DFT results

| Crystal | Symmetry | Case | Functional | Result |
|---|---|---|---|---|
| Ba4NBr3 | Pmn21, orthorhombic | - | r²SCAN+rVV10 | atomization energy per atom 3.93 eV per atom; density ρ 4.26 g/cc |
| diamond cubic Si | Fd-3m, cubic | pair made of Bi at a substitutional site and Bi at a substitutional site (Bi_Si–Bi_Si) | r2SCAN | E_b for Bi_Si• + Bi_Si• ⇌ (Bi_Si-Bi_Si)•• (> 0 is attractive) -0.43 eV |
| As2TeI | R-3m, rhombohedral | - | r²SCAN+rVV10 | distance between nearest arsenic atoms 2.60 Å; shortest As–Te distance 2.77 Å; shortest As–I distance 3.00 Å |
| Li3Pb | Fm-3m, cubic | - | r2SCAN | resistivity ρ at 300 K 15.0 μΩ·cm |